DFT results

Task: estimate the vdW-DF3-opt1 result for the (110) surface of Zr4Al [I4/m] (5.0 Å film).
Answer: vacuum work function 3.53 eV